DFT results

| formula | space group | system | method | remark | result | measured |
|---|---|---|---|---|---|---|
| Zr(0001)/Mo(110) | - | - | r²SCAN+rVV10 | - | work of separation 4.55 J/m²; shortest distance across 2.64 Å; contact potential -0.24 eV | - |
| Ge₄Se₃S | No. 2 | Ta substitutional on Ge (TaGe), site 2i at 0.24 0.62 0.62, in the growth that favours it most | r²SCAN+rVV10 with HSE06 band edges | - | formation energy with Fermi level in mid gap 3.15 eV | - |
| orthorhombic Ru₂Si₃ | - | Ru 3d5/2 level | HSE06 | - | binding energy from the valence band top 278.26 eV | - |
| arsenopyrite-type RhP2 | P21/c | - | HSE06+SOC | - | undoped Seebeck coefficient (600 K) 515 μV/K; undoped Seebeck coefficient (900 K) 355 μV/K | - |
| RhRuScSi | No. 216 | - | r2SCAN | - | absorption of a small sphere in water (400 to 700 nm) 11 μm²/μm³; absorption of a small sphere in water (700 to 1350 nm) 3.5 μm²/μm³ | - |
| BaRuGaP | P4/nmm | - | r2SCAN | - | states at the Fermi level per eV per atom of its element (Ba 5d) 0.30; states at the Fermi level per eV per atom of its element (Ru 4d) 0.28; states at the Fermi level per eV per atom of its element (Ga 4s) 0.048; states at the Fermi level per eV per atom of its element (Ga 4p) 0.46; states at the Fermi level per eV per atom of its element (P 3p) 0.077 | - |
| W2Nb2Si7Ge | I4mm | - | r2SCAN | - | calculated band gap 0.0 eV | - |
| ε-Ti₂N | No. 136 | - | r²SCAN+rVV10 | - | density of states within about 0.2 eV of the Fermi level 0.454 states/eV per atom | - |
| HfO2 | Pca21 | Zr on Hf's site next to interstitial H | HSE06 | - | metastable transition level above valence band (+1/0) 5.36 eV; metastable transition level below conduction band (+1/0) 0.73 eV; metastable transition level above valence band (0/-1) 2.70 eV; metastable transition level below conduction band (0/-1) 3.38 eV | - |
| PdP2O6 | Pmna | - | r²SCANh | - | calculated smallest direct gap 3.357 eV | - |
| GaSc₄GeC₂ | No. 187 | - | r2SCAN | - | nearest neighbours (Sc–C) 2.27 Å; nearest neighbours (Sc–Ge) 2.98 Å; nearest neighbours (Sc–Ga) 3.07 Å | - |
| LiF(100)/SiGe(110) junction | - | - | r²SCAN+rVV10 with HSE06 band edges | - | valence offset (film less substrate) -4.45 eV; conduction offset (film less substrate) 6.39 eV | - |
| In6MoO12 | R-3 | Mo vacancy | r²SCAN with HSE06 band edges | - | zero phonon line (hole capture at charge -2) 2.11 eV; relaxation energy (hole capture at charge -2) 0.83 eV; mean phonon energy (hole capture at charge -2) 53 meV; lower bound on the Huang Rhys factor (hole capture at charge -2) 15.5; classical barrier to nonradiative capture (hole capture at charge -2) 0.50 eV; emission peak if radiative (hole capture at charge -2) 1.29 eV | - |
| Heusler MnCo2Si | Fm-3m | - | SCAN | - | density of states within about 0.2 eV of the Fermi level 0.279 states/eV per atom; mean Fermi velocity 5.604 10⁵ m/s; spin polarisation near the Fermi level 99.67 %; largest spin moment on one atom 3.111 μB | ordered moment 3.6 μB (L21, for Mn) |
| Mo₂LaO₆ | No. 4 | - | r²SCAN+DMFT at 600 K, paramagnetic | - | largest instantaneous local moment along one axis by DMFT 2.15 μB; paramagnet's largest lasting local moment along one axis by DMFT 1.80 μB | - |
| IrAsTe | P21/c | - | r2SCAN | - | mean Bader charge (Ir) -0.31 e; mean Bader charge (As) 0.12 e; mean Bader charge (Te) 0.19 e | - |
| (010)-oriented CaGeO₃ perovskite surface | No. 62 | terminated by CaO over O and, on the other side, terminated by O over Ge | r2SCAN | - | mean surface energy 1.34 J/m²; filled surface states above valence top 0.14 eV; mean tensile surface stress averaged over directions 0.0 N/m | - |
| C₆H₆Li₂O₆ | No. 12 | - | r²SCAN+rVV10 | - | electron mass (along b) 2.8 m_e; electron mass (at 13° from the normal to the bc plane) 4.8 m_e; electron mass (at 13° from c) 11 m_e | - |
| SnAuTe₄ | No. 10 | - | r²SCAN+rVV10 | - | wavelength (dip in reflectance) 480 nm; reflectance (dip in reflectance) 36 % | - |
| AlGaN (18.75% Al)–AlGaN (87.5% Al) heterointerface, coherently strained to (0001)-oriented Al₀.₁₈₇₅Ga₀.₈₁₂₅N | - | - | HSE06+SOC | - | electron barrier from the first layer into the second 0.906 eV; calculated first layer's gap 3.60 eV; calculated second layer's gap 4.90 eV | - |
| HfScYSe₅ | No. 5 | - | r²SCAN+rVV10 | - | magnetic moment 0.0 μB per atom | - |
| Zn₄YCa₃ | No. 123 | compare: mixture | RPBE against the same mixture relaxed again | - | energy in RPBE above the mixture of its competing phases 13 meV per atom | - |
| RbCsSiTe₂Se | No. 12 | - | HSE06 | - | calculated least direct gap 2.37 eV; calculated band gap with spin-orbit coupling 2.24 eV; calculated least direct gap with spin-orbit coupling 2.27 eV | - |
| Bi2S3 | P21/m | - | r2SCAN | - | mean distance from the S site to its first shell of neighbours 2.856 Å | - |
| Au₆HfMg | No. 12 | - | HSE06 | - | calculated band gap 0.0 eV | - |
| ZrTe₃ | No. 63 | - | r²SCAN+rVV10 | - | mean interband ε2 from 800 to 2500 nm 13 | - |
| irarsite (IrAsS) | P213 | - | HSE06 | - | calculated band gap 2.4 eV | - |
| Ru(0001)/ZrTe(101̄1) | - | - | r²SCAN+rVV10 | - | shortest distance across 2.52 Å; contact potential 1.85 eV | - |
| MnRbCsBr₄ | No. 11 | - | r²SCAN+U+rVV10 shifted to the HSE06 gap | - | refractive index at 589 nm (along b) 1.75; refractive index at 589 nm (at 37° from a) 1.75; refractive index at 589 nm (at 15° from c) 1.76 | - |
| BSeF | No. 160 | - | r²SCAN+rVV10 and r²SCAN | - | largest longitudinal e 0.50 C/m²; largest longitudinal d 10.8 pC/N; largest shear d 14.5 pC/N; size of hydrostatic d 12.4 pC/N; largest longitudinal g 374 mV m/N; largest thickness coupling k2 12.3 % | - |
| TaSrO₂N | No. 26 | - | r2SCAN | - | hole mass (along c) 0.36 m_e; hole mass (along b) 1.3 m_e | - |
| a-Ta-Si-Ti-O (cation ratio Ta:Si:Ti = 50:43:7) | - | - | r²SCAN+rVV10 | a learned potential made the glass | harmonic heat capacity (500 K) 0.478 J/(g K); harmonic heat capacity (600 K) 0.501 J/(g K) | - |